Computed values

* Zr4MnN2 (Cmcm): r2SCAN meta-GGA average manganese spin moment with its induced spin polarisation included 2.3 μ_B
* NiIn2TiO6 (R3): r2SCAN+U average nickel spin moment with its induced spin polarisation included 2 μ_B
* Fe2Er2Si2C (C2/m): r2SCAN meta-GGA (remark: With all its spins parallel, the crystal lies 28 meV per spin above this order in r2SCAN, which is far less than in the model. So its spins don't follow the model, and none of these values can be relied on) average iron spin moment with its induced spin polarisation included 1.26 μ_B
* Ca2Fe(PO4)2·2H2O (P-1): r2SCAN+U average iron spin moment with its induced spin polarisation included 4 μ_B
* FeAgCsF6 (Pnma): r2SCAN+U average silver spin moment with its induced spin polarisation included 1 μ_B, average iron spin moment with its induced spin polarisation included 5 μ_B
* MnBi4S7 (C2/m): r2SCAN meta-GGA average manganese spin moment with its induced spin polarisation included 5 μ_B
* SnMnBa2O6 (Fm-3m): r2SCAN+U average manganese spin moment with its induced spin polarisation included 3 μ_B
* Ir2NiCr2 (C2/m): r2SCAN meta-GGA average chromium spin moment with its induced spin polarisation included 1.91 μ_B
* ahlfeldite (NiSeO3·2H2O): r2SCAN+U average nickel spin moment with its induced spin polarisation included 2 μ_B
* MnSc2TiO6 (P21/c): r2SCAN+U average manganese spin moment with its induced spin polarisation included 5 μ_B
* PdMnSc2C (P4/mmm): r2SCAN meta-GGA average manganese spin moment with its induced spin polarisation included 2.83 μ_B
* CrMn2Tl3F9 (C2/m): r2SCAN+U average manganese spin moment with its induced spin polarisation included 5 μ_B, average chromium spin moment with its induced spin polarisation included 4 μ_B